Calculated properties

K2YbHgF6 (C2)
functional: r²SCAN
electron occupation of the 5d subshell per mercury atom: 10
mercury 5d band centre (filled states only, Fermi level at zero): -5.95 eV
electron occupation of the 2p subshell per fluorine atom: 5.7
fluorine 2p band centre (filled states only, Fermi level at zero): -4.62 eV